We ran r2SCAN on monoclinic Sn4Pt2Pd in #12 and found that its ε2 at 3 eV excluding the intraband (Drude) term is 14 and its ε2 at 5 eV excluding the intraband (Drude) term is 7.3.
When orthorhombic GaBNP in #26 (under uniaxial strain of -2.4% in the [100] direction) is calculated with PBEsol, the mean atomic volume is 11.5 Å³/atom.
When rhombohedral VNp3K4S8 in #166 is calculated with r2SCAN+rVV10, the DOS(EF) is 0.20 per eV per atom.
When hexagonal PuF3 in #194 is calculated with r2SCAN+U, the average QTAIM charge of Pu is 2.38 e and the average QTAIM charge of F is -0.79 e.